Calculated properties

We ran DFT (r2SCAN) on Ni2GeSi in Pmc2_1 and found that its highest phonon frequency is 382 cm-1, its mean phonon frequency is 221 cm-1, its Debye temperature of the mean phonon frequency is 424 K, its widest phonon gap is 0 cm-1, its zero point energy is 41.1 meV/atom and its isochoric specific heat at 298 K is 0.413 J/(g K).
We ran hybrid DFT (HSE06) on Ba2AuO2Br in R-3m and found that its electron effective mass is 0.63 m_e.
We ran DFT (r2SCAN) on LaMg4Sn2 in P4_2/mnm and found that its states at the Fermi level is 0.31 per eV per atom.
When CaMg2P2O8 (10-11) in P-3 (7.7 Å thin film) is calculated with DFT (PBEsol), the surface electron affinity is 2.2 eV.
When Sc6SnSb2Se3 in C2/m is calculated with DFT (r2SCAN), the mean interband ε2 from 800 to 2500 nm is 9.5.
When Cs2SiB4O9 in C2 is calculated with DFT (r2SCAN), the magnetic moment is 0.0 μB/atom.
We ran DFT (r2SCAN) on Ba2ZnNbO6 in Fm-3m and found that its interband ε2 (3 eV) is 0.24 and its interband ε2 (5 eV) is 2.7.
When C18H12CuN2O2 in P2_1/c is calculated with r²SCAN+rVV10, the electron mass (at 7° from [10−1]) is 20 m_e, the electron mass (along b) is 28 m_e and the electron mass (at 19° from [101]) is 35 m_e.
When potassium-site barium in K3MnCrO8 in R3m (position 3a, x/a = 0, y/b = 0, z/c = 0.19) is calculated with hybrid DFT (HSE06) (remark: further charges may be stable), the transition level above valence band (+1/0) is 1.08 eV and the transition level below conduction band (+1/0) is 0.97 eV.
When Zr2NbRh in P4/mmm is calculated with MACE-MPA-0 (machine-learned potential), the lowest optical phonon at the zone centre (negative if imaginary) is 98.90 cm⁻¹.
When Ra3CaF8 in I4/mmm is calculated with DFT (r2SCAN), the electrons per atom (filled shells, F 2p) is 5.8 and the band centre from the valence band top (filled shells, F 2p) is -0.85 eV.
We ran r²SCAN+rVV10 on RbNdS2 in R-3m and found that its electron mass (in the ab plane) is 0.50 m_e and its electron mass (along c) is 0.71 m_e.
We ran r²SCAN+rVV10 on La3RuTe in Pnma and found that its field gradient Vzz (Ru) is 15.1 ×10²¹ V/m², its field gradient's asymmetry (Ru) is 0.06, its quadrupole coupling size (Ru) is 168 MHz, its highest NQR line (Ru) is 50.4 MHz, its field gradient Vzz (Te) is -1.60 ×10²¹ V/m² and its field gradient's asymmetry (Te) is 0.73.
When AgPdAsO6 in P-31c is calculated with DFT (r2SCAN), the gap slope with pressure is 9.5 meV/GPa, the theoretical gap slope with log volume is -1.25 eV, the theoretical least direct gap slope with log volume is -1.08 eV, the log moment slope with log volume is -1.00 and the hydrostatic bulk modulus is 131 GPa.
When B6As in Pmna is calculated with the RPA on formation and cohesion (on r²SCAN's orbitals), the cohesive energy by the RPA is 5.24 eV per atom and the formation energy by the RPA is -0.04 eV per atom.
When Ba4In6O13 in Iba2 is calculated with derived from AMSET without the carriers' screening of phonons (r²SCAN's bands fitted to HSE06's, with spin-orbit coupling), and from the phonons' Boltzmann equation (r²SCAN), the peak figure of merit with electrons at 600 K for the lattice scaled from 300 K is 0.079.
When TiIrPtCo in Pmmm is calculated with DFT (r2SCAN) (remark: without LO-TO splitting), the highest zone-center phonon is 246 cm-1.
We ran r²SCAN+rVV10 on YAgTeSe in P21 and found that its electron density of states mass is 0.70 m_e, its effective density of conduction states at 300 K is 1.5e+19 per cm³, its distance to the next conduction band is 0.11 eV, its hole mass is 0.44 m_e, its hole density of states mass is 0.44 m_e and its effective density of valence states at 300 K is 7.2e+18 per cm³.
We ran r²SCAN+rVV10 on P63/mmc Zr(10-10) on I-42d CuAlSe2(110), fit 4 and found that its shortest distance across is 2.59 Å and its interface dipole is -0.636 eV.
We ran r²SCAN+U on SrZnNiF6 in P-31c and found that its mean phonon frequency (Sr) is 136 cm-1, its mean phonon frequency (Zn) is 193 cm-1, its mean phonon frequency (Ni) is 237 cm-1 and its mean phonon frequency (F) is 278 cm-1.
When Be2GeSiAs2P2 in P1 is calculated with DFT (PBEsol), the volume is 18 Å³/atom.
When Ag6TeS2 in C2/m is calculated with r²SCAN+rVV10 (remark: elastically unstable), the elastic constant (C11) is 64.1 GPa, the elastic constant (C12) is 37.9 GPa, the elastic constant (C13) is 40.1 GPa, the elastic constant (C22) is 55.9 GPa, the elastic constant (C23) is 17.6 GPa and the elastic constant (C33) is 52.0 GPa.
When KAgUSe3 in Cmcm is calculated with r²SCAN+rVV10, the effective density of valence states at 300 K is 3.5e+19 per cm³, the distance to the next valence band of its spin is 0.03 eV and the distance to the valence top of the other spin is 0.92 eV.
We ran HSE06+SOC on CdSe0.75Te0.25/MgS0.4375Te0.5625 on CdS0.5Te0.5(001) and found that its electron barrier from the first layer into the second is 1.378 eV, its hole barrier from the first layer into the second is 0.322 eV, its theoretical first layer's gap is 1.178 eV and its theoretical second layer's gap is 2.878 eV.